BEEF-vdW run on 1H-AlCaSi finished: volume = 22.4 Å³ per atom